DFT results

* Pt2AsP3 [P21]: r2SCAN meta-GGA magnetic moment per formula unit 0.00 μB
* spinel trinickel tetrasulfide: r²SCAN-L magnetic moment per formula unit 0.00 μB
* monoclinic PdCuS2 [C2/m]: r2SCAN meta-GGA magnetic moment per formula unit 0.00 μB
* rhombohedral Be2ZnN2 [R3m]: HSE06 hybrid DFT magnetic moment per formula unit 0.00 μB
* cubic YbAgRb2Cl6 [Fm-3m]: r²SCAN+rVV10 magnetic moment per formula unit 0.00 μB
* trigonal Ti15CsO6N12 [P-31m]: r2SCAN meta-GGA magnetic moment per formula unit 0.00 μB
* LiCaCo(OH)6 [R3]: r²SCAN+rVV10 magnetic moment per formula unit 0.00 μB
* rhombohedral neptunyl fluoride [R-3m]: rev-vdW-DF2+SOC (remark: other calculations of this phase find no net moment) magnetic moment per formula unit 0.78 μB